Calculated properties

Co$_{5}$IrWTa (space group Amm2, No. 38) was studied in r2SCAN, where its volume of the unit cell (Z = 2) equals 192.8 Å³.
Within PBEsol, K2S3 (space group Cmc21) is found to have a volume of the unit cell of 517.7 Å³, a number of atoms in the cell of 20 and a volume per atom of 25.88 Å³.
InScSe$_{3}$ (space group R3m, No. 160) was studied in r2SCAN+rVV10, where its volume of the unit cell (hexagonal axes) equals 396.8 Å³ and its number of atoms in the cell equals 15.
Within r2SCAN+rVV10, Ta$_{2}$SrBaO$_{7}$ (space group Immm, No. 71) is found to have a volume of the unit cell of 628.3 Å³, a number of formula units Z of 4 and a volume per atom of 14.28 Å³.
Within LDA, hexagonal GaP is found to have a volume of the unit cell (4 atoms) of 78.30 Å³.
L21 InAu$_{2}$Lu was studied in r2SCAN, where its volume of the unit cell equals 323.7 Å³, its number of atoms in the cell equals 16 and its volume per atom equals 20.23 Å³.
Ga$_{3}$In$_{2}$As$_{3}$Sb$_{2}$ (space group R3m, No. 160) was studied in LDA, where its volume of the unit cell (hexagonal axes, 30 atoms) equals 797.1 Å³.
Within r2SCAN, perovskite Ni$_{3}$MgC is found to have a volume of the unit cell of 54.10 Å³ and a number of formula units Z of 1.
Ba2CaPbTi4O12 (space group Fmm2) was studied in MACE-MPA-0+D3(BJ) (machine-learned potential), where its volume of the unit cell (Z = 4) equals 1009 Å³.
Within HSE06, GaNi$_{2}$Ba (space group P6$_{3}$/mmc, No. 194) is found to have a volume of the unit cell (Z = 2) of 166.3 Å³.
Within r2SCAN, V$_{3}$Sr$_{5}$O$_{13}$ (space group P6$_{3}$/m, No. 176) is found to have a volume of the unit cell (42 atoms) of 652.3 Å³.
Within r2SCAN, YbHf2Ta3Ge3 (space group I4/mmm) is found to have a volume of the unit cell of 688.3 Å³, a number of atoms in the cell of 36 and a volume per atom of 19.12 Å³.
Within PBEsol, In$_{3}$CuY (space group I4mm, No. 107) is found to have a volume of the unit cell (Z = 2) of 220.5 Å³.
GaZr$_{3}$Se (space group Cmcm, No. 63) was studied in r2SCAN, where its volume of the unit cell (20 atoms) equals 423.6 Å³ and its volume per atom equals 21.18 Å³.
Within PBEsol, TiSiO$_{4}$ (space group F$\bar{4}$3m, No. 216) is found to have a volume of the unit cell of 498.5 Å³ and a number of formula units Z of 4.
Within rVV10, Sn$_{2}$Ge$_{2}$S$_{3}$Te (space group Pm, No. 6) is found to have a volume of the unit cell of 212.8 Å³, a number of formula units Z of 1 and a volume per atom of 26.60 Å³.